rubidium copper manganese telluride RbCuMnTe₂ (I4̄m2), +1.2% uniaxial strain along [001]; r2SCAN meta-GGA; maximum spin magnetic moment on a single atom 4.314 Bohr magnetons; energy relative to the unstrained structure 0.326 meV/atom; longitudinal stress in uniaxial tension (+) or compression (−) 0.369 GPa